Simulation summary

| Crystal | Symmetry | Method | ΔE$_{f}$ [eV per atom] |
|---|---|---|---|
| Cs$_{2}$HfTe$_{2}$Se | Cmc2$_{1}$, orthorhombic | DFT (r2SCAN) | -1.34 |
| lead bromide hydroxide | P6$_{3}$mc, hexagonal | DFT (r2SCAN) | -1.13 |
| Zn$_{2}$GaPN$_{4}$ | I$\bar{4}$, tetragonal | r2SCAN+rVV10 | -0.65 |
| BaLaON | P2$_{1}$/c, monoclinic | DFT-PBE | -1.86 |